Calculated properties

## silver zinc phosphate in #14, interstitial O
r2SCAN with HSE06 band edges results
transition level above valence band (+1/0): 0.66 eV
transition level below conduction band (+1/0): 2.93 eV
transition level above valence band (0/-1): 1.82 eV
transition level below conduction band (0/-1): 1.77 eV
transition level above valence band (-1/-2): 2.87 eV
transition level below conduction band (-1/-2): 0.72 eV